{"compound": "ZrV2Te6", "space_group": "C2/m", "method": "r²SCAN+rVV10", "g(EF) [per eV per atom]": 0.51}
{"compound": "Zn₁₁RhSr", "space_group": "C2/m, monoclinic", "method": "r²SCAN", "g(EF) [per eV per atom]": 0.36}
{"compound": "Ir₄HfSc₃", "space_group": "I4/mmm, tetragonal", "method": "r²SCAN", "g(EF) [per eV per atom]": 0.50}
{"compound": "RuSr₃N₃", "space_group": "P6₃/m, hexagonal", "method": "r²SCAN", "g(EF) [per eV per atom]": 0.18}